Simulation summary

r²SCAN+rVV10 with HSE06 band edges predicts that a N<sub>Br</sub> center in beta-zirconium nitride bromide has an unpaired electron count at charge +2 of 0.00, an unpaired electron count at charge +1 of 1, an unpaired electron count at charge 0 of 0.00 and an unpaired electron count at charge -2 of 0.00.
PBEsol gives AgGa3AsPSe2 in P2 (P2 order) a total energy with respect to the Pmm2-ordered phase of -1.832 meV per atom.
PBEsol gives BiO<sub>3</sub>Sc in #9 (+1.5% equibiaxial strain in (001)) a lowest optical-branch frequency at the BZ center (negative for an imaginary mode) of 27.68 cm^-1.
r2SCAN gives ScSi in contact with Si (111), with segregated Ga an interfacial energy γ of 0.93 J/m^2.
r2SCAN gives Al<sub>2</sub>Cu<sub>2</sub>S<sub>3</sub>Te in #5 an elastic constant C<sub>44</sub> of 46.2 GPa, an elastic constant C<sub>55</sub> of 31.3 GPa, an elastic constant C<sub>66</sub> of 47.4 GPa, an elastic constant C<sub>15</sub> of -12.9 GPa, an elastic constant C<sub>25</sub> of 1.6 GPa and an elastic constant C<sub>35</sub> of 14.1 GPa.
r2SCAN gives thortveitite-type calcium pyroarsenate a magnetic moment of 0.00 Bohr magnetons per atom.
r²SCAN+rVV10 gives HfNbSe<sub>4</sub> in #12 a mean Hf Bader volume of 12.9 Å3, a mean Nb Bader volume of 13.6 Å3 and a mean Se Bader volume of 28.6 Å3.
DD-RSH-CAM predicts that C<sub>7</sub>H<sub>7</sub>NO<sub>2</sub>S<sub>4</sub> in #14 (pressure: 3 GPa) has a calculated minimum direct energy gap of 3.007 eV.
r2SCAN gives AlCu<sub>2</sub>Pt in #119 a ρλ along the worst axis of 11.1 ×10⁻¹⁶ Ω m².
HSE06 predicts that F on O's site in Zn2GaO2N in Cmc21 has an ε(+/0) − E<sub>v</sub> of 2.61 eV and an E<sub>c</sub> − ε(+/0) of 0.03 eV.
r2SCAN gives manganese diantimonide (MnSb<sub>2</sub>) in #205 a density of 6.81 g/cm^3, a cohesive energy of the solid of 2.86 eV per atom and a DOS at E<sub>F</sub> of 0.29 per eV per atom.
r2SCAN gives BiCTi<sub>3</sub> in #63 an EFG tensor eigenvalue V<sub>zz</sub> for C of -0.13 ×10²¹ V/m², a carbon electric field gradient (EFG) asymmetry parameter of 0.86, an EFG tensor eigenvalue V<sub>zz</sub> for Bi of 44.0 ×10²¹ V/m², a bismuth electric field gradient (EFG) asymmetry parameter of 0.44, a size of the Bi NMR quadrupolar coupling C<sub>Q</sub> of 449 MHz and a maximum bismuth nuclear quadrupole resonance (NQR) frequency of 73.6 MHz.
r2SCAN predicts that AGGS (AgGaGeS<sub>4</sub>) in #1 has an electron effective mass of 0.51 m_0.
rigid-ion Morse (force field) predicts that MgO<sub>6</sub>Zn<sub>5</sub> in #21 (-1.6% equibiaxial strain in (010)) has a volume of 11.6 Å^3/atom.
r²SCAN+rVV10 predicts that GdBrCl in R3m has a shear modulus μ of 15 GPa and a Young's modulus of 37 GPa.
r²SCAN+SOC gives holes in sodium lutetium sulfide (NaLuS<sub>2</sub>) in #166 a maximum PF/τ at 300 K of 11 ×10¹⁰ W/(m K² s), a maximum PF/τ at 600 K of 33 ×10¹⁰ W/(m K² s) and a maximum PF/τ at 900 K of 54 ×10¹⁰ W/(m K² s).
r2SCAN gives Er3CoSi3 in C2/m an elastic constant C<sub>46</sub> of 4.1 GPa.
r2SCAN gives P<sub>2</sub>Pd<sub>13</sub> in #2 an EFG tensor eigenvalue V<sub>zz</sub> for P of -2.62 ×10²¹ V/m² and a phosphorus electric field gradient (EFG) asymmetry parameter of 0.76.
r2SCAN gives B<sub>2</sub>Ca<sub>3</sub>Ni<sub>7</sub> in #166 a lattice vibrational free energy at 50 K of 46 meV per atom, a lattice vibrational free energy at 100 K of 44 meV per atom, a lattice vibrational free energy at 200 K of 31 meV per atom, a lattice vibrational free energy at 298 K of 8 meV per atom, a lattice vibrational free energy at 600 K of -101 meV per atom and a lattice vibrational free energy at 1000 K of -303 meV per atom.
r2SCAN gives CoInS<sub>3</sub>Ti in #11 a titanium 3d band centre (filled states only, valence band top at zero) of -2.97 eV, a n(S 3p) per atom summed over filled states of 4.7 and a sulfur 3p band centre (filled states only, valence band top at zero) of -3.74 eV.
r2SCAN predicts that MgAu6Ge in I4/mmm (remark: elastically unstable) has an elastic constant C<sub>11</sub> of 152 GPa, an elastic constant C<sub>12</sub> of 74.4 GPa, an elastic constant C<sub>13</sub> of 114 GPa, an elastic constant C<sub>33</sub> of 182 GPa, an elastic constant C<sub>44</sub> of -1.0 GPa and an elastic constant C<sub>66</sub> of 2.5 GPa.
r2SCAN gives AlN<sub>2</sub>Ti<sub>3</sub> MAX phase an unscreened plasma energy ħω_pl of 2.7 eV, a square root of the mean-square Fermi velocity of 0.26 ×10⁶ m/s, an electronic density of states N(E<sub>F</sub>) for both spin directions of 0.48 per eV per atom, a λ<sub>e</sub>-ph of 0.52, a transport EPC parameter of 0.52 and an energy below which phonons contribute 50% of the transport coupling constant λ<sub>tr</sub> of 35 meV.
r²SCAN+rVV10 predicts that SSeTa in #156 has a volume of 20.7 Å^3/atom.
vdW-DF3-opt2 gives scandium(III) telluride (Sc<sub>2</sub>Te<sub>3</sub>) in #70 (pressure: 2 GPa) a calculated E<sub>gap</sub> of 0.00 eV.